Calculated properties

We ran r2SCAN+rVV10 on monolayer SnSe on Ti(10-11) (remark: the sheet didn't stay whole) and found that its unrelaxed work of separation is 4.265 J/m², its work function of the contact is 4.058 eV and its change of vacuum level on adding the sheet is 0.159 eV.
When monolayer PdSe2 on V(110) is calculated with r2SCAN+rVV10 (remark: the sheet didn't stay whole), the unrelaxed work of separation is 5.35 J/m², the spacing is 2.03 Å, the work function of the contact is 5.01 eV and the change of vacuum level on adding the sheet is 0.168 eV.
We ran r2SCAN+rVV10 on monolayer phosphorene on NbS2 and found that its unrelaxed work of separation is 0.348 J/m², its spacing is 3.28 Å, its work function of the contact is 6.26 eV and its change of vacuum level on adding the sheet is -0.952 eV.
When the In (101)/1L-WSi₂N₄ contact is calculated with r2SCAN+rVV10, the unrelaxed work of separation is 0.311 J/m², the spacing is 3.54 Å, the work function of the contact is 3.93 eV and the change of vacuum level on adding the sheet is -0.302 eV.
When the Nb (100)/1L-GeSe contact is calculated with r2SCAN+rVV10 (remark: the sheet didn't stay whole), the unrelaxed work of separation is 5.19 J/m², the work function of the contact is 3.64 eV and the change of vacuum level on adding the sheet is 1.10 eV.
When monolayer MoSi2N4 on Pt(110) is calculated with r2SCAN+rVV10, the unrelaxed work of separation is 0.747 J/m², the spacing is 2.378 Å, the work function of the contact is 5.362 eV and the change of vacuum level on adding the sheet is -1.432 eV.
We ran r2SCAN+rVV10 on the Zr (0001)/1L-HfS₂ contact (remark: the sheet didn't stay whole) and found that its unrelaxed work of separation is 2.65 J/m², its spacing is 2.01 Å, its work function of the contact is 4.38 eV and its change of vacuum level on adding the sheet is 0.611 eV.
When the Ru (101̄1)/1L-WS₂ contact is calculated with r2SCAN+rVV10, the unrelaxed work of separation is 1.519 J/m², the spacing is 2.132 Å, the work function of the contact is 5.057 eV and the change of vacuum level on adding the sheet is -0.424 eV.
When monolayer phosphorene on ZrC(100) is calculated with r2SCAN+rVV10, the unrelaxed work of separation is 0.727 J/m², the spacing is 2.97 Å, the work function of the contact is 4.09 eV and the change of vacuum level on adding the sheet is 0.432 eV.
When the PdTe₂/1L-GaSe contact is calculated with r2SCAN+rVV10, the unrelaxed work of separation is 0.233 J/m², the spacing is 3.572 Å, the work function of the contact is 4.790 eV and the change of vacuum level on adding the sheet is -0.164 eV.
We ran r2SCAN+rVV10 on the NbC (100)/1L-MoS₂ contact and found that its unrelaxed work of separation is 0.739 J/m², its spacing is 2.95 Å, its work function of the contact is 3.700 eV and its change of vacuum level on adding the sheet is 0.721 eV.
We ran r2SCAN+rVV10 on the Au (110)/1L-MoSSe (S side down) contact and found that its unrelaxed work of separation is 0.842 J/m², its spacing is 2.45 Å, its work function of the contact is 5.05 eV and its change of vacuum level on adding the sheet is -0.978 eV.